r2SCAN, harmonic, at constant volume predicts that La$_3$Au$_3$Sb$_4$ (lanthanum gold antimonide) [I-43d] has a harmonic vibrational heat capacity at 298 K calculated with r2SCAN of 244 J/(mol K). r2SCAN, harmonic, at constant volume gives Sc2InSe [P63/mmc] a harmonic vibrational heat capacity at 298 K calculated with r2SCAN of 94.0 J/(mol K). r2SCAN+rVV10, harmonic, at constant volume gives Nb$_4$P$_3$N [P6$_3$/mmc] a harmonic vibrational heat capacity at 298 K calculated with r2SCAN of 168.0 J/(mol K). r2SCAN, harmonic, at constant volume gives Sc$_2$Ti$_2$O$_7$ (scandium titanium oxide) [C2/m] a harmonic vibrational heat capacity at 298 K calculated with r2SCAN of 204 J/(mol K). r2SCAN, harmonic, at constant volume predicts that Sc$_2$InS (scandium indium sulfide) [P6$_3$/mmc] has a harmonic vibrational heat capacity at 298 K calculated with r2SCAN of 90.8 J/(mol K). r2SCAN, harmonic, at constant volume predicts that NaB$_3$N [P-3m1] has a harmonic vibrational heat capacity at 298 K calculated with r2SCAN of 67.0 J/(mol K). r2SCAN, harmonic, at constant volume predicts that BaRh2In5 [Immm] has a harmonic vibrational heat capacity at 298 K calculated with r2SCAN of 194.4 J/(mol K). r2SCAN, harmonic, at constant volume predicts that SrHf$_4$N$_6$ (strontium hafnium nitride) [Cmcm] has a harmonic vibrational heat capacity at 298 K calculated with r2SCAN of 212 J/(mol K). r2SCAN, harmonic, at constant volume predicts that Al$_2$Ta$_6$O$_{11}$ (aluminum tantalum oxide) [P-3m1] has a harmonic vibrational heat capacity at 298 K calculated with r2SCAN of 352 J/(mol K). r2SCAN, harmonic, at constant volume gives intermetallic La$_3$Ag$_4$Sn$_4$ [Immm] a harmonic vibrational heat capacity at 298 K calculated with r2SCAN of 268 J/(mol K). r2SCAN+rVV10, harmonic, at constant volume gives monazite-type CaSO$_4$ a harmonic vibrational heat capacity at 298 K calculated with r2SCAN of 98.4 J/(mol K). In experiments on CaSO4 (Cmcm), the heat capacity is 99.7 J/(mol K) (298.15 K). r2SCAN, harmonic, at constant volume predicts that Ho$_6$WO$_{12}$ (holmium tungsten oxide) [R-3] has a harmonic vibrational heat capacity at 298 K calculated with r2SCAN of 374 J/(mol K). r2SCAN+rVV10, harmonic, at constant volume gives Sr$_5$Bi$_2$Te$_2$ (strontium bismuth telluride) [R3] a harmonic vibrational heat capacity at 298 K calculated with r2SCAN of 220.5 J/(mol K). r2SCAN, harmonic, at constant volume predicts that Hf$_4$SiN$_3$ [P6$_3$/mmc] has a harmonic vibrational heat capacity at 298 K calculated with r2SCAN of 165.6 J/(mol K). r2SCAN, harmonic, at constant volume predicts that Sr$_3$BiN (strontium bismuth nitride) [Pm-3m] has a harmonic vibrational heat capacity at 298 K calculated with r2SCAN of 118.0 J/(mol K). r2SCAN, harmonic, at constant volume predicts that Na$_2$Sn$_3$O$_7$ (sodium tin oxide) [Pnma] has a harmonic vibrational heat capacity at 298 K calculated with r2SCAN of 234 J/(mol K). r2SCAN, harmonic, at constant volume predicts that intermetallic Zr$_2$MnFe$_3$ [R-3m] has a harmonic vibrational heat capacity at 298 K calculated with r2SCAN of 138.6 J/(mol K). r2SCAN+rVV10, harmonic, at constant volume predicts that Cs$_{10}$Si$_4$Te$_3$ [R3m] has a harmonic vibrational heat capacity at 298 K calculated with r2SCAN of 410 J/(mol K). r2SCAN, harmonic, at constant volume gives BeSiS3 [P42/mnm] a harmonic vibrational heat capacity at 298 K calculated with r2SCAN of 97.5 J/(mol K). r2SCAN, harmonic, at constant volume gives epsilon-TaN [P-62m] a harmonic vibrational heat capacity at 298 K calculated with r2SCAN of 35.8 J/(mol K). In the lab, it shows a heat capacity of 41 J/(mol K) (ε, hexagonal). r2SCAN+rVV10, harmonic, at constant volume gives ordered Mg$_{0.75}$Cd$_{0.25}$Te [P-4m2] a harmonic vibrational heat capacity at 298 K calculated with r2SCAN of 47.2 J/(mol K). r2SCAN, harmonic, at constant volume gives SrNb$_8$O$_{14}$ (strontium niobium oxide) [Pbam] a harmonic vibrational heat capacity at 298 K calculated with r2SCAN of 444 J/(mol K). r2SCAN+rVV10, harmonic, at constant volume gives Y$_3$Ag$_4$Ge$_4$ (yttrium silver germanide) [Immm] a harmonic vibrational heat capacity at 298 K calculated with r2SCAN of 264 J/(mol K). r2SCAN, harmonic, at constant volume gives HfTe$_4$ (hafnium telluride) [P4/mcc] a harmonic vibrational heat capacity at 298 K calculated with r2SCAN of 122.0 J/(mol K). r2SCAN, harmonic, at constant volume gives Li$_3$Ag$_2$F$_4$ (lithium silver fluoride) [R-3m] a harmonic vibrational heat capacity at 298 K calculated with r2SCAN of 194.4 J/(mol K). r2SCAN+rVV10, harmonic, at constant volume predicts that CsAgSe (cesium silver selenide) [Cmcm] (element: Ag) has a harmonic vibrational heat capacity at 298 K calculated with r2SCAN of 73.2 J/(mol K).